formula; space group; case; functional; result
Ag2CdO4; I41/amd, #141; calculated at 600 K; DFT (r2SCAN); "frequency below which heat is carried in 100 nm grains (50%) 103 cm-1; frequency below which heat is carried in 100 nm grains (90%) 235 cm-1"
Fm-3m PbTe(100) on P42/mnm GeO2(100); -; -; r2SCAN+rVV10 with HSE06 band edges; valence offset (film less substrate) 4.06 eV